DFT results

Crystal  Symmetry  Functional  Result
orthorhombic titanium manganese boride TiMn$_{2}$B$_{4}$  No. 71  r2SCAN  field gradient Vzz (Ti) -1.76 ×10²¹ V/m²; field gradient's asymmetry (Ti) 0.06; quadrupole coupling size (Ti) 10.5 MHz; highest NQR line (Ti) 2.25 MHz; field gradient Vzz (Mn) -2.36 ×10²¹ V/m²; field gradient's asymmetry (Mn) 0.94
trigonal RaTiTeO$_{6}$  No. 163  r2SCAN  field gradient Vzz (Te) -0.32 ×10²¹ V/m²; field gradient's asymmetry (Te) 0.00; field gradient Vzz (O) 9.10 ×10²¹ V/m²; field gradient's asymmetry (O) 0.11; quadrupole coupling size (O) 5.63 MHz; highest NQR line (O) 1.69 MHz